Crystal & Space group & Functional & Remark & Result \\
\hline
Co2LaAsN & Cmcm & r²SCAN & - & volume of the unit cell (20 atoms) 292.4 Å³ \\
AuCsSe3 & C2/c & r²SCAN & - & volume of the unit cell (20 atoms) 659.2 Å³ \\
Sr2Si2AsP3 & C2 & HISS & - & volume of the unit cell 375.1 Å³; number of formula units Z 2 \\
CdN6 & C2 & LDA & - & volume of the unit cell 353.7 Å³; number of atoms in the cell 28; volume per atom 12.63 Å³ \\
BeCdGe2P4 & I-4 & r²SCAN & - & volume of the unit cell 318.1 Å³; number of formula units Z 2 \\
Al3Ga2N3As2 & C2 & GGA-PBEsol & - & volume of the unit cell 294.6 Å³; number of atoms in the cell 20; volume per atom 14.73 Å³ \\
InPb & R-3m & LAK & - & volume of the unit cell (hexagonal axes) 195.5 Å³; number of formula units Z 3 \\
CoCuLaP2 & I-4m2 & r²SCAN & doubtful: it relaxed to a cell whose proportions differ from the given one's by over 8% & volume of the unit cell (Z = 2) 164.3 Å³; volume per atom 16.43 Å³ \\
Al2PSb & P3m1 & TM & - & volume of the unit cell 97.17 Å³; number of formula units Z 1 \\
CrAu2O2 & P-3m1 & HISS & - & volume of the unit cell (Z = 1) 65.27 Å³; volume per atom 13.05 Å³ \\
InMg2LiS4 & Pmn21 & r2SCAN+rVV10 & - & volume of the unit cell (16 atoms) 360.8 Å³; volume per atom 22.55 Å³ \\
SnCdTe2 & P4mm & rev-vdW-DF2 & - & volume of the unit cell 128.1 Å³; number of formula units Z 1 \\
CaF2-type Ga2Pt & - & WC & - & volume of the unit cell 211.9 Å³; number of formula units Z 4 \\
Sn3OS2 & Cmcm & r2SCAN+rVV10 & - & volume of the unit cell 547.2 Å³; number of atoms in the cell 24 \\
Ta4AuC2As & P-6m2 & GGA-PBEsol & - & volume of the unit cell 113.9 Å³; number of atoms in the cell 8; volume per atom 14.23 Å³ \\
geikielite (TiMgO3) & R-3 & GGA-PBE & - & volume of the unit cell (hexagonal axes) 315.3 Å³; number of formula units Z 6 \\
BiInKH & P3m1 & r2SCAN50 & - & volume of the unit cell 114.2 Å³; number of atoms in the cell 4; volume per atom 28.54 Å³ \\
Sn6In3AgAu2 & Cm & GGA-PBE & - & volume of the unit cell 620.2 Å³; number of atoms in the cell 24 \\
zincblende SnGe & - & LAK & - & volume of the unit cell 245.4 Å³; number of atoms in the cell 8 \\
Y2MgCa & P4/mmm & GGA-PBEsol & - & volume of the unit cell 124.0 Å³; number of atoms in the cell 4; volume per atom 30.99 Å³ \\
Zn4Se3Te & Pmm2 & Stillinger-Weber (force field) & - & volume of the unit cell (8 atoms) 194.2 Å³ \\
Ga4AlPAs4 & Cm & GGA-PBE & - & volume of the unit cell 461.8 Å³; number of atoms in the cell 20 \\
Sn & P6/mmm & SOGGA & - & volume of the unit cell (1 atom) 26.31 Å³ \\
TiGa2ZnO6 & P63mc & r²SCAN & - & volume of the unit cell (Z = 6) 636.6 Å³ \\